Computed values

54R-ZnS [R3m]
functional: r2SCAN shifted to the HSE06 gap
n(0): 2.28
optical dielectric constant: 5.21
index of refraction n for 589 nm light: 2.37
long-wavelength Δn: 0.004
double refraction for 589 nm light: 0.005
constringence: 20
expt.: ZnS (phase not stated): refractive index 2.4 (approximate), electronic permittivity 5.14 (298 K); ZnS (wurtzite, P63mc): size of the birefringence 0.02

R-3m KLaO2(10-14) on C2/c ZrMo2O8(001)
functional: r2SCAN+rVV10 with HSE06 band edges
VBM of KLaO2 relative to ZrMo2O8: 1.87 eV
CBM of KLaO2 relative to ZrMo2O8: 2.67 eV

rhombohedral Sr3Pd7Sn2 [#166]
functional: r²SCAN
E_f: -0.65 eV atom⁻¹

rhombohedral SnSi3 [#160]
functional: QSGW
calculated VBM–CBM gap: 0.78 eV

hexagonal Sc4GaSnC2 [#187]
functional: r²SCAN
bulk modulus: 98 GPa

orthorhombic Hf4Ni3Rh [#25]
functional: r²SCAN
nearest-neighbour Ni–Ni distance: 2.62 Å
distance between the nearest hafnium and nickel atoms: 2.63 Å
distance between the nearest hafnium and rhodium atoms: 2.68 Å

orthorhombic NiZnGa [#38]
functional: r²SCAN
reflectivity at 450 nm: 40 %
reflectivity at 550 nm: 40 %
reflectivity at 633 nm: 53 %
reflectivity at 650 nm: 54 %

hexagonal LaFBr2 [#194], under uniaxial strain of +0.75% in the [11-20] direction
functional: PBEsol+D3(BJ)
remark: doubtful: it relaxed to a cell whose proportions differ from the given one's by over 8%
lowest zone-center optical phonon frequency (negative if imaginary): 28.03 cm⁻¹

orthorhombic RuC2 [#59]
functional: r²SCAN
electronic density of states near the Fermi level (within about 0.4 eV): 0.537 states/eV per atom

Sr2HgAs2 [Cmc21]
functional: r2SCAN+rVV10
calculated smallest direct gap: 0.41 eV
calculated Eg (with SOC): 0.38 eV

brannerite-type magnesium metavanadate [#12]
functional: r²SCAN
average Bader charge of Mg: 1.78 e
average Bader charge of V: 2.32 e
average Bader charge of O: -1.07 e

Mg4TeSe3 [R3m], self-trapped hole
functional: r2SCAN+rVV10
remark: no self-trapped carrier was found
self-trapping energy: 0.00 eV

ErAu4 [I4/m]
functional: r²SCAN
elastic tensor component C11: 157 GPa
elastic tensor component C12: 119 GPa
elastic tensor component C13: 119 GPa
elastic tensor component C33: 159 GPa
elastic tensor component C44: 52.0 GPa
elastic tensor component C66: 43.9 GPa

NaPb2BiBr8 [P2/m]
functional: r2SCAN+rVV10
electron effective mass: 1.10 m_0

monoclinic V2O3(SeO4)2 [#15], point defect H_i, atomic chemical potentials pinned by the products of host decomposition
functional: r2SCAN with HSE06 band edges
formation energy with the Fermi level at midgap: 0.19 eV

orthorhombic Ni4GeAs [#62]
functional: r²SCAN
E_f: -0.23 eV atom⁻¹

monoclinic Sr2Ge3O8 [#12]
functional: r²SCAN
Frohlich constant for electrons: 1.85
electron polaron binding energy Ep: 124 meV
electron polaron effective mass: 0.54 m_0
mean longitudinal optical phonon energy: 66 meV

monoclinic K6Si2O7 [#14], temperature: 300 K
functional: r²SCAN
cubic anharmonic force as a percentage of the harmonic force at classical thermal displacements: 18

tetragonal MgPt2In [#139], biaxial ε∥ = -3%, (001) plane
functional: SevenNet-l3i5 (machine-learned potential)
strain-induced change in total energy: 17.40 meV per atom
average in-plane normal stress (+ tensile, − compressive): -6.140 GPa

rhombohedral NbHPo2 [#160]
functional: r2SCAN+rVV10 shifted to the HSE06 gap
n(0): 3.89
optical dielectric constant: 15.1
index of refraction n for 589 nm light: 4.89
long-wavelength Δn: 0.350
double refraction for 589 nm light: 0.568
direct absorption onset at α = 1 μm⁻¹: 1.65 eV

monoclinic C6H17Ag2N3O5S2 [#4]
functional: r2SCAN+rVV10
electron effective mass: 1.20 m_0

orthorhombic RaNiO2 [#63]
functional: r2SCAN+U shifted to the HSE06 gap
calculated energy difference ΔE (absorption onset minus band gap): 0.04 eV
direct absorption onset at α = 10 μm⁻¹: 3.75 eV
direct optical absorption coefficient α at λ = 589 nm: 0.00 per μm
ideal solar conversion efficiency of a 0.5 micron thick PV cell without phonon-assisted absorption: 8.3 %

orthorhombic Rh5PdAl6 [#71]
functional: r²SCAN
E_f: -1.09 eV atom⁻¹

Ca3Sc2HfAs6 [C2/m], neutral Hf-on-As antisite (site 2 of 2), 36-atom cell, from the pure elements
functional: r²SCAN
energy of formation: 2.49 eV

LaPdCuIn [R3m]
functional: r²SCAN
average Bader charge of La: 1.49 e
average Bader charge of Pd: -1.03 e
average Bader charge of Cu: -0.48 e
average Bader charge of In: 0.02 e

La2MgGe3 [Pnma]
functional: r²SCAN
La 5d projected DOS at the Fermi level (states/eV per La atom): 0.15
La 4f projected DOS at the Fermi level (states/eV per La atom): 0.030
Ge 4s projected DOS at the Fermi level (states/eV per Ge atom): 0.004
Ge 4p projected DOS at the Fermi level (states/eV per Ge atom): 0.082

monoclinic C13H17BrClNO2 [#4]
functional: r2SCAN+rVV10
E_f: -0.14 eV atom⁻¹

tetragonal LaCu2Al4Si [#129]
functional: r²SCAN
3p orbital population per Al atom (occupied states): 2.2
barycentre of the filled part of the Al 3p band referenced to the Fermi energy: -3.76 eV
3p orbital population per Si atom (occupied states): 3.0
barycentre of the filled part of the Si 3p band referenced to the Fermi energy: -3.41 eV

w-aluminium nitride, Be_Al–V_Al complex
functional: r²SCAN
remark: Be_Al–v_Al(-4) may not be converged; Be_Al–v_Al can rearrange into a lower defect
E(3−/4−) - E_VBM: 3.23 eV

triclinic Ba24MnMo7O48 [#1]
functional: HSE06
calculated VBM–CBM gap: 1.50 eV

half-Heusler HfPtSn
functional: rev-vdW-DF2
calculated VBM–CBM gap: 0.89 eV

diamond cubic Si [Fd-3m], electrons
functional: r2SCAN+SOC
remark: The undoped crystal's own electrons and holes change the coefficient by 10 μV/K or more up to 10¹⁹ per cm³ at 900 K, and the second set's often at heavier doping and lower temperature too. Those values hang on the gap, and on giving electrons and holes the same relaxation time. r2SCAN usually makes a gap too narrow. HSE06 gives these bands a gap of 1.13 eV
Seebeck coefficient (1e+18 cm⁻³ doping, 300 K): -504 μV/K
Seebeck coefficient (1e+19 cm⁻³ doping, 300 K): -308 μV/K
Seebeck coefficient (1e+20 cm⁻³ doping, 300 K): -133 μV/K
Seebeck coefficient (1e+21 cm⁻³ doping, 300 K): -46 μV/K